Simulation summary

According to r²SCAN, SrSi4O9 (P-6c2) has an E$_{form}$ of -3.1 eV atom⁻¹.